Q: What does DFT (r2SCAN) give for Na2MgSiO4 (Pc)?
A: The C_V at 50 K is 19.2 J/(mol K), the C_V at 100 K is 58.4 J/(mol K), the C_V at 200 K is 113.6 J/(mol K), the C_V at 298 K is 144.0 J/(mol K), the C_V at 600 K is 180.0 J/(mol K) and the C_V at 1000 K is 192.0 J/(mol K).

Task: estimate the DFT (r2SCAN) result for Mn3Fe2Si3 (P63/mcm).
Answer: C_V at 50 K 22.4 J/(mol K), C_V at 100 K 81.6 J/(mol K), C_V at 200 K 149.6 J/(mol K), C_V at 298 K 173.6 J/(mol K), C_V at 600 K 192.8 J/(mol K) and C_V at 1000 K 196.8 J/(mol K)

Task: estimate the r²SCAN+U result for cerium triformate (Ce(HCO2)3) (R3m, no. 160).
Answer: C_V at 50 K 36 J/(mol K), C_V at 100 K 99 J/(mol K), C_V at 200 K 152 J/(mol K), C_V at 298 K 177 J/(mol K), C_V at 600 K 234 J/(mol K) and C_V at 1000 K 274 J/(mol K)

Q: What does DFT (r2SCAN) give for NdY3S6 (neodymium yttrium sulfide) (P2_1/m, no. 11)?
A: The C_V at 50 K is 55 J/(mol K), the C_V at 100 K is 139 J/(mol K), the C_V at 200 K is 210 J/(mol K), the C_V at 298 K is 230 J/(mol K), the C_V at 600 K is 244 J/(mol K) and the C_V at 1000 K is 248 J/(mol K).

Task: estimate the DFT (r2SCAN) result for K3VO3S (P2_1/m, no. 11).
Answer: C_V at 50 K 56.8 J/(mol K), C_V at 100 K 108.8 J/(mol K), C_V at 200 K 150.4 J/(mol K), C_V at 298 K 168.0 J/(mol K), C_V at 600 K 188.8 J/(mol K) and C_V at 1000 K 195.2 J/(mol K)

Q: What does DFT (r2SCAN) give for rubidium neodymium tetraphosphate (RbNdP4O12) (C2/c, no. 15)?
A: The C_V at 50 K is 61 J/(mol K), the C_V at 100 K is 133 J/(mol K), the C_V at 200 K is 229 J/(mol K), the C_V at 298 K is 290 J/(mol K), the C_V at 600 K is 383 J/(mol K) and the C_V at 1000 K is 421 J/(mol K).

Task: estimate the DFT (r2SCAN) result for Cs2Al2Sb2O7 (P-3m1).
Answer: C_V at 50 K 77 J/(mol K), C_V at 100 K 135 J/(mol K), C_V at 200 K 205 J/(mol K), C_V at 298 K 248 J/(mol K), C_V at 600 K 298 J/(mol K) and C_V at 1000 K 315 J/(mol K)

Task: estimate the r²SCAN+rVV10 result for La3MnAlSe7 (lanthanum manganese aluminum selenide) (P6_3, no. 173).
Answer: C_V at 50 K 116 J/(mol K), C_V at 100 K 214 J/(mol K), C_V at 200 K 270 J/(mol K), C_V at 298 K 284 J/(mol K), C_V at 600 K 295 J/(mol K) and C_V at 1000 K 298 J/(mol K)

Task: estimate the DFT (r2SCAN) result for ordered Sr0.2Ca0.8S (C2/m, no. 12).
Answer: C_V at 50 K 9.0 J/(mol K), C_V at 100 K 27.8 J/(mol K), C_V at 200 K 42.2 J/(mol K), C_V at 298 K 46.2 J/(mol K), C_V at 600 K 49.0 J/(mol K) and C_V at 1000 K 49.6 J/(mol K)

Task: estimate the r²SCAN+rVV10 result for Ba2Sn3S8 (barium tin sulfide) (C2/m, no. 12).
Answer: C_V at 50 K 95 J/(mol K), C_V at 100 K 191 J/(mol K), C_V at 200 K 274 J/(mol K), C_V at 298 K 300 J/(mol K), C_V at 600 K 317 J/(mol K) and C_V at 1000 K 322 J/(mol K)

Task: estimate the r²SCAN+U result for Sr2FeO3 (Immm).
Answer: C_V at 50 K 23.4 J/(mol K), C_V at 100 K 66.6 J/(mol K), C_V at 200 K 112.2 J/(mol K), C_V at 298 K 129.6 J/(mol K), C_V at 600 K 144.0 J/(mol K) and C_V at 1000 K 147.6 J/(mol K)

Q: What does DFT (r2SCAN) give for Sr2DyRuO6 (strontium dysprosium ruthenium oxide) (P2_1/c, no. 14)?
A: The C_V at 50 K is 41 J/(mol K), the C_V at 100 K is 100 J/(mol K), the C_V at 200 K is 170 J/(mol K), the C_V at 298 K is 203 J/(mol K), the C_V at 600 K is 235 J/(mol K) and the C_V at 1000 K is 244 J/(mol K).